Q: What does r2SCAN give for CaCeBi2O6 in Pm?
A: The heat of formation is -2.36 eV atom⁻¹.

Q: What does G0W0@r2SCAN give for MgS2O7 in P-1?
A: The minimum direct G0W0 band gap (r2SCAN starting point) is 10.03 eV and the G₀W₀/r²SCAN gap difference Eg(direct) − Eg(fundamental) is 0.00 eV.